First-principles data

La₃Ir₂In₃ (space group C2/m, no. 12) by r²SCAN => mean Bader basin volume V_Bader of La 24.0 Å^3, mean Bader basin volume V_Bader of Ir 25.7 Å^3, mean Bader basin volume V_Bader of In 29.2 Å^3
Pb₅O₄(SO₄) (space group P2₁/c, no. 14), vacancy on the O sublattice, site 4e at 0.14 0.67 0.21 by HSE06 (remark: further charges may be stable) => (2+/0) transition level above the valence band 2.21 eV, (2+/0) transition level below the conduction band 1.24 eV
Ba₃In₂P₄ (space group Pnnm, no. 58) by r2SCAN+rVV10 => P rms displacement from equilibrium along a, ⟨u_a²⟩^(1/2), at 298 K 0.112 angstrom, RMS atomic displacement (P, b axis, 298 K) 0.093 angstrom, root-mean-square displacement of phosphorus along the c axis at 298 K 0.095 angstrom
Ba₄La₃YTe₈ (space group R-3m, no. 166), neutral vacancy on the Ba sublattice (site 2 of 2), 32-atom cell, from the pure elements by PET-MAD-S 1.6 (machine-learned potential) => E_f 1.6 eV
C₂₆H₃₂N₁₀NiS₂ (space group P-1, no. 2) by r2SCAN+rVV10 => separation of the two highest valence bands in the VBM spin channel 0.28 eV, depth of the opposite-spin valence-band top below the VBM 0.22 eV
non-crystalline SnGeSe (atomic ratio Sn:Ge:Se = 5:38:57) by r2SCAN+rVV10 (remark: a learned potential made the glass) => specific mass 4.69 g/cm3
Ta₂WN₃ (space group P-62c, no. 190) by PBEsol => density of states N(E) averaged over approximately E_F ± 0.4 eV 0.381 states/eV per atom, G_H 140.9 GPa, polycrystalline Young's modulus (Hill) 370.6 GPa, elastic stiffness constant C11 483.2 GPa, elastic stiffness constant C12 273.2 GPa, elastic stiffness constant C13 216.2 GPa
C₂H₃ClCuN (space group Pnma, no. 62) by r2SCAN+rVV10 => m_h* along b 2.3 m0, m_h* (∥ a) 18 m0
RbPuSn₂Br₈ (space group P-1, no. 2) by r2SCAN+U => electric field gradient V_zz at Rb -3.08 ×10²¹ V/m², EFG asymmetry parameter η at the Rb site 0.15, Rb NQCC (absolute value) 9.94 MHz, frequency of the uppermost Rb NQR line 4.99 MHz, electric field gradient V_zz at Sn -12.8 ×10²¹ V/m², EFG asymmetry parameter η at the Sn site 0.20
Pm-3m TbHg(100) on P-4m2 InGaAs2(001) [zincblende (100)] by r2SCAN+rVV10 (remark: this method failed a lab check: work of separation) => ideal work of separation 2.65 J/m^2
KNi₄(PO₄)₃ (space group Pnnm, no. 58) by r2SCAN+U => shortest P–O distance 1.50 angstrom, shortest Ni–O distance 1.95 angstrom, shortest K–O distance 2.72 angstrom
Y5S4 (space group R-3m) by r²SCAN => mean net atomic charge of Y from Bader analysis 1.39 e, mean net atomic charge of S from Bader analysis -1.74 e
Co (0001) (P6₃/mmc)/MgO₂H₂ (0001) (P-3m1) interface by r2SCAN+rVV10 => minimum distance across the interface d_min 2.40 angstrom, interfacial dipole 1.12 eV
PbRhTeO6 (space group P-31c) by HSE06 => max abs(m) in Rh atomic spheres 0.52 μB, max abs(m) in O atomic spheres 0.12 μB
ordered K₀.₅Na₀.₅FeBr₄ (space group P-3, no. 147) by r2SCAN+U+rVV10 => separation of the two highest valence bands in the VBM spin channel 0.00 eV
Fm-3m TiN(100) on Fm-3m Rb2Se(111) by r2SCAN+rVV10 (remark: this method failed a lab check: work of separation) => ideal work of separation 0.266 J/m^2